- Bi2FePdO6 in P-1: r2SCAN+U+rVV10 computed Eg (direct) 1.23 eV
- Na3UI2Br6 in C2/m, #12: r2SCAN+U shifted to the HSE06 gap 589 nm refractive index for polarization 44° off the c-axis 1.50, real part of the refractive index for E ∥ b at 589 nm 1.86, index of refraction at 45° to the a-axis for a wavelength of 589 nm 2.32
- Ca5PdIn4 in P4/mmm, #123: DFT (r2SCAN) real part ε1 of the complex permittivity for 633 nm light -11, ε2 at 633 nm 9.6
- SrIn2S4 (strontium thioindate) in Fddd, #70, interstitial S, in the growth that favours it most: r2SCAN+rVV10 with HSE06 band edges energy of defect formation with the Fermi level at the gap centre 0.81 eV
- OsPS in P2_1/c, #14, p-type carriers: r2SCAN+SOC (remark: The undoped crystal's own electrons and holes change the coefficient by 10 μV/K or more up to 10¹⁹ per cm³ at 900 K, and the second set's often at heavier doping and lower temperature too. Those values hang on the gap, and on giving electrons and holes the same relaxation time. r2SCAN usually makes a gap too narrow. HSE06 gives these bands a gap of 1.56 eV) maximum power factor per unit relaxation time (PF/τ) at 300 K 34 ×10¹⁰ W/(m K² s), maximum power factor per unit relaxation time (PF/τ) at 600 K 56 ×10¹⁰ W/(m K² s), maximum power factor per unit relaxation time (PF/τ) at 900 K 64 ×10¹⁰ W/(m K² s)
- TbMnGe in Pnma, #62: DFT (r2SCAN) (remark: 4f moments left out) log-log slope of magnetic moment versus volume 0.51, bulk modulus −V(∂P/∂V) 81.6 GPa
- amorphous silicon-nitrogen-oxygen (36.4 at.% Si, 18.2 at.% N and 45.5 at.% O): r2SCAN+rVV10 (remark: a learned potential made the glass; the cells have voids) specific mass 2.46 g/cm3
- Mg2PtGaO6 in R3, #146: hybrid DFT (HSE06) computed bandgap 0.20 eV
- InSn in Cmmm, #65: DFT (r2SCAN) real part ε1 of the complex permittivity for 633 nm light -37, ε2 at 633 nm 31
- Ca3PdPt6B2 in R-3m, #166: DFT (r2SCAN) unscreened Drude plasma energy 3.30 eV, lowest bare plasma energy over all polarisations 2.86 eV, plasmonic FOM (−Re ε/Im ε) at 633 nm 0.52, absorptance averaged over the solar spectrum in the opaque limit 39 %, visible transmittance T_vis at a film thickness of 10 nm 30 %, hyperbolic bandwidth 0.00 eV
- MnV2O4 in Fd-3m, #227: DFT (r2SCAN) lattice constant a 8.473 angstrom; vs measured: a = 8.522 Å (cubic spinel, 298 K)
- Mg4VO5 in I4/m, #87: DFT (r2SCAN) magnetic moment per atom 0.00 μB/atom